First-principles data

Formula; Space group; Functional; Remark; Result
Ag1 Al1 Hg2 Se4; I-42m, No. 121; PBEsol; -; "unit cell volume 422.0 Å³; number of formula units Z 2"
O4 P1 Tl1 Zn1; P21, No. 4; HSE06; -; "unit cell volume (28 atoms) 436.0 Å³; volume per atom 15.57 Å³"
Ir1 Ni3 Ta2; R-3m, No. 166; HSE06; -; "unit cell volume (hexagonal axes, 18 atoms) 241.1 Å³; volume per atom 13.40 Å³"
zinc-blende InSb; F-43m; PBEsol; -; unit cell volume (Z = 4) 277.0 Å³
α-V2O5; -; LDA; doubtful: it relaxed to a cell whose proportions differ from the given one's by over 8%; "unit cell volume 162.8 Å³; number of formula units Z 2"
Cl5 Nb1 Rb2 Se1; I4mm, No. 107; r2SCAN+D3(BJ)-ATM; -; unit cell volume (18 atoms) 512.4 Å³
Bi1 Pd1; P21/c, No. 14; r²SCAN; -; "unit cell volume 342.7 Å³; number of formula units Z 8"
ZrGa2-type TiAl2; -; PBEsol; -; "unit cell volume (12 atoms) 186.4 Å³; volume per atom 15.53 Å³"
B1 Li1 Mg1 O3; P-6, No. 174; r²SCAN; -; "unit cell volume (Z = 3) 169.6 Å³; volume per atom 9.420 Å³"
RbAuS2; P4/mbm; LDA; -; "unit cell volume (Z = 2) 197.4 Å³; volume per atom 24.68 Å³"
Al1 Au5; Pmmn, No. 59; HSE06; -; "unit cell volume 204.7 Å³; number of formula units Z 2"
Ba1 F4 Zn1; Cmc21, No. 36; r²SCAN; -; "unit cell volume 355.6 Å³; number of atoms in the cell 24; volume per atom 14.82 Å³"
As1 Ge1 Se1; C2/m, No. 12; rev-vdW-DF2; -; "unit cell volume 298.2 Å³; number of formula units Z 4"
Ca1 F6 Ni1; R-3, No. 148; r2SCAN+U; -; "unit cell volume (hexagonal axes) 306.2 Å³; number of atoms in the cell 24"
V3 W1; Fm-3m, No. 225; LDA; -; "unit cell volume 212.6 Å³; number of atoms in the cell 16"
Ag8 Be5 Ge4 Li2 S20 Si1; C2, No. 5; HSE06; -; "unit cell volume 1558 Å³; number of formula units Z 2"
Au3Sn2Pb; R32; LDA; -; "unit cell volume (hexagonal axes) 819.2 Å³; number of formula units Z 6"
Br1 H3 K4; Pm-3m, No. 221; PBE; -; unit cell volume (Z = 1) 233.9 Å³
sphalerite ZnTe; -; PET-MAD-S 1.6 (machine-learned potential); -; "unit cell volume (8 atoms) 228.2 Å³; volume per atom 28.52 Å³"
LiGaO2; Pna21; SevenNet-0+D3(BJ) (machine-learned potential); -; "unit cell volume 173.9 Å³; number of formula units Z 4"
Cl3 K2 Na1; I4/mmm, No. 139; MS0; -; unit cell volume (Z = 2) 341.7 Å³
LaScSb; I4/mmm; PBEsol; -; unit cell volume (12 atoms) 331.7 Å³
Mg1 N1 O1 Sc1; P4/mmm, No. 123; r²SCAN; -; unit cell volume (Z = 1) 42.28 Å³
S4 Sr1 Y2; Pnma, No. 62; r2SCANh; -; unit cell volume (28 atoms) 688.0 Å³
Bi2 Rb1; Fd-3m, No. 227; PBE+D3; -; "unit cell volume (24 atoms) 869.8 Å³; volume per atom 36.24 Å³"
C4 Ca3 Fe4 La1; I4mm, No. 107; r2SCAN+SOC; -; "unit cell volume 391.5 Å³; number of atoms in the cell 24"
Bi2 La3 S1; Immm, No. 71; PBEsol; -; "unit cell volume 379.5 Å³; number of atoms in the cell 12"
Ca3 Ga2 P4; C2/c, No. 15; r²SCAN; -; "unit cell volume 802.1 Å³; number of atoms in the cell 36; volume per atom 22.28 Å³"
La1 O4 Y1; Cm, No. 8; revTPSS; -; "unit cell volume 169.6 Å³; number of atoms in the cell 12"
Bi1 Cl1 Te1; P63mc, No. 186; LDA; -; "unit cell volume (6 atoms) 183.3 Å³; volume per atom 30.55 Å³"
Cd1 Ge1 Na2 Se2 Te2; C2, No. 5; HSE06; -; unit cell volume (Z = 2) 462.6 Å³
Ba1 O3 Zn2; Cmc21, No. 36; r²SCAN; -; "unit cell volume 358.8 Å³; number of atoms in the cell 24"